{"compound": "AlZn2Ba", "space_group": "Cmcm, orthorhombic", "method": "DFT-PBEsol", "cell volume V [Å³]": 378.3, "number of formula units Z": 4}
{"compound": "L12 TiPt3", "method": "LAK", "cell volume V (4 atoms) [Å³]": 62.34, "volume per atom [Å³]": 15.59}
{"compound": "Mg2Sn2S3Se", "space_group": "Pmm2, orthorhombic", "method": "DFT-PBEsol", "cell volume V [Å³]": 227.0, "number of atoms in the cell": 8, "volume per atom [Å³]": 28.38}
{"compound": "SnSi3O8", "space_group": "Cmmm, orthorhombic", "method": "SCAN", "cell volume V [Å³]": 210.6, "number of formula units Z": 2}
{"compound": "B4PAs2Sb", "space_group": "R3m, rhombohedral", "method": "PET-MAD-S 1.6 (machine-learned potential)", "cell volume V (hexagonal axes) [Å³]": 342.2, "number of formula units Z": 3, "volume per atom [Å³]": 14.26}
{"compound": "Nb3W2", "space_group": "I4/mmm", "method": "DFT-HSE06", "cell volume V [Å³]": 168.7, "number of formula units Z": 2}
{"compound": "PtHg", "space_group": "P4/mmm", "method": "revTPSS", "cell volume V [Å³]": 34.24, "number of formula units Z": 1}
{"compound": "ZnGeSe2", "space_group": "P4mm, tetragonal", "method": "r²SCAN+rVV10", "cell volume V [Å³]": 94.65, "number of atoms in the cell": 4}